Task: estimate the PET-OMAD-S (machine-learned potential) result for LaRuC2 [Amm2].
Answer: conventional cell volume (8 atoms) 118.8 Å³ and volume per atom 14.85 Å³

Task: estimate the PET-OMat-S (machine-learned potential) result for NaCd4P3 [R-3m].
Answer: volume of the conventional unit cell (hexagonal axes) 565.1 Å³ and number of formula units Z 3

Q: What does r²SCAN give for Dy15H4O15F11 [Cm]?
A: The cell volume (Z = 2) is 1163 Å³.

Task: estimate the EAM (force field) result for FeNi5Pt [Imm2].
Answer: unit cell volume 158.7 Å³, number of atoms in the cell 14 and volume per atom 11.33 Å³

Q: What does r²SCAN give for kagome FeSn?
A: The unit cell volume is 110.2 Å³, the number of atoms in the cell is 6 and the volume per atom is 18.37 Å³.

Q: What does r²SCAN give for Mg3Ni3Al2 [P4/mmm]?
A: The conventional cell volume is 235.5 Å³ and the number of formula units Z is 2.

Q: What does r2SCAN+rVV10 give for SrNi3O4 [Cmmm]?
A: The volume of the conventional unit cell is 203.1 Å³ and the number of atoms in the cell is 16.

Task: estimate the MACE-MPA-0 (machine-learned potential) result for V2MoO8 [Cmm2].
Answer: cell volume V 311.0 Å³ and number of atoms in the cell 22

Q: What does PBEsol give for rocksalt EuS [Fm-3m]?
A: The unit cell volume (8 atoms) is 186.9 Å³ and the volume per atom is 23.36 Å³.

Q: What does PBE+U give for PbZnSSe [P3m1]?
A: The cell volume V (Z = 1) is 112.5 Å³.

Q: What does r²SCAN give for Pd4GeSi [P4mm]?
A: The unit-cell volume is 90.26 Å³, the number of formula units Z is 1 and the volume per atom is 15.04 Å³.

Q: What does r²SCAN give for Na8SrCa(CN2)6 [Pm-3m]?
A: The unit cell volume (28 atoms) is 389.5 Å³.

Q: What does r²SCAN give for Y2PdGa [Amm2]?
A: The unit cell volume (8 atoms) is 184.6 Å³ and the volume per atom is 23.08 Å³.

Task: estimate the PET-MAD-S 1.6 (machine-learned potential) result for Mg3STe2 [Immm].
Answer: unit-cell volume 280.6 Å³ and number of formula units Z 2

Q: What does LDA give for Si4GeSn3 [P2]?
A: The unit cell volume is 200.0 Å³ and the number of atoms in the cell is 8.

Task: estimate the N12 result for KTl2TaSe4 [I-42m].
Answer: volume of the conventional unit cell (Z = 2) 505.8 Å³

Q: What does r²SCAN give for Na2GdYO4 [I-4m2]?
A: The cell volume (Z = 2) is 221.4 Å³ and the volume per atom is 13.84 Å³.

Q: What does CHGNet 0.3.0 (machine-learned potential) give for In3GaN4 [P3m1]?
A: The unit cell volume is 119.8 Å³, the number of formula units Z is 1 and the volume per atom is 14.98 Å³.

Q: What does r²SCAN give for CsRbTl2Cl6 [F-43m]?
A: The unit cell volume is 1379 Å³ and the number of formula units Z is 4.

Q: What does PBEsol give for Fe2Co2PdNi3 [Pmm2]?
A: The conventional cell volume is 89.53 Å³ and the number of formula units Z is 1.

Q: What does MACE-MPA-0 (machine-learned potential) give for MgHgZn2Te4 [Fmm2]?
A: The conventional cell volume is 1048 Å³ and the number of formula units Z is 4.

Q: What does r²SCAN give for Cu2Si2As3P [P21/m]?
A: The conventional cell volume is 323.2 Å³ and the number of formula units Z is 2.

Task: estimate the r2SCAN-L result for La3AlS [Pm-3m].
Answer: cell volume 163.6 Å³ and number of atoms in the cell 5

Task: estimate the PBEsol result for WSnS2Te2 [Imm2].
Answer: unit-cell volume (24 atoms) 662.3 Å³

Q: What does r²SCAN give for K2Li2ThS4 [C2/m]?
A: The cell volume (18 atoms) is 438.5 Å³ and the volume per atom is 24.36 Å³.

Task: estimate the r2SCAN+rVV10 result for MnRhTe [F-43m].
Answer: cell volume V (12 atoms) 228.2 Å³ and volume per atom 19.02 Å³

Q: What does HSE06 give for Mg5SeS4 [R-3m]?
A: The cell volume V (hexagonal axes) is 543.0 Å³, the number of atoms in the cell is 30 and the volume per atom is 18.10 Å³.

Task: estimate the HISS result for CsKPdICl3 [Pm].
Answer: unit-cell volume (Z = 1) 254.3 Å³ and volume per atom 36.32 Å³

Q: What does PET-OMat-S (machine-learned potential) give for zincblende GaSb?
A: The volume of the unit cell (Z = 4) is 240.1 Å³ and the volume per atom is 30.02 Å³.

Task: estimate the SCAN result for HfRuAl2 [F-43m].
Answer: cell volume 248.0 Å³ and number of atoms in the cell 16

Task: estimate the PBEsol result for Pb3Ge2Te5 [R-3m].
Answer: unit cell volume (hexagonal axes) 905.6 Å³ and number of formula units Z 3

Q: What does PET-OMAD-S (machine-learned potential) give for full-Heusler Sr2AuBi?
A: The volume of the conventional unit cell is 482.8 Å³ and the number of formula units Z is 4.